First-principles data

Q: What does self-consistent phonons (a learned potential corrected by r²SCAN+rVV10, on DFT's structure as the potential relaxed it when warm) give for Cd₅SeS₄ in R3m (temperature: 20)?
A: The lowest static phonon frequency in the supercell at 20 K (SCPH, r2SCAN-corrected potential) is 15 cm-1, the static frequency of the softest cell-doubling mode at 20 K (SCPH, r2SCAN-corrected potential) is 15 cm-1, the static-limit frequency of the softest q = 0 optical phonon at 20 K from SCPH with a machine-learned force field corrected to r²SCAN is 25 cm-1, the static frequency of the softest zone-centre optic mode, when that mode is polar, from SCPH at 20 K using an r²SCAN-corrected interatomic potential is 25 cm-1, the anharmonicity score σ^A with quantum zero-point fluctuations at 20 K from SCPH using an r2SCAN-corrected machine-learned potential is 0.157 and the V(20 K) from SCPH with an ML potential corrected to r²SCAN is 25.77 A^3/atom.